Formula, Space group, Theory, Remark, Result
HfTa2C3, Immm, "Eliashberg theory (on r²SCAN's linear response, with PBEsol's spin-orbit correction)", -, "Sommerfeld coefficient γ (r2SCAN, SOC-corrected where applicable) 6.21 mJ/(mol K²); r2SCAN superconducting critical temperature from the anisotropic Eliashberg equations with any spin–orbit coupling (SOC) correction applied 5.7 K; EPC constant λ 0.68; superconducting critical temperature T_c from the isotropic Eliashberg equations 5.6 K; r2SCAN Fermi-surface spread of the superconducting gap Δ_k, including any spin-orbit correction 28 %; clean-limit London penetration depth (r2SCAN, with any spin-orbit correction) 38 nm"
Mg2Au3Zn3, Amm2, PET-MAD-S 1.6 (machine-learned potential), -, formation energy -0.3 eV/atom
La2Y3N4, C2/m, DFT (r2SCAN), "metallic, and in good metals electrons carry most of the heat", "ratio of bulk modulus to shear modulus 1.43; longitudinal sound velocity v_L 5.56 km/s; shear-wave speed c_s 3.35 km/s; mean acoustic wave velocity 3.70 km/s; Debye temp. 421 K; κ_L,min 0.99 W/(m·K)"
Y2CoAgC, P4/mmm, DFT (r2SCAN), -, interband imaginary permittivity ε″ at 0.5 eV 50; interband imaginary permittivity ε″ at 0.75 eV 28; interband imaginary permittivity ε″ at 1 eV 20; interband imaginary permittivity ε″ at 1.25 eV 18; interband imaginary permittivity ε″ at 1.5 eV 15; interband imaginary permittivity ε″ at 2 eV 13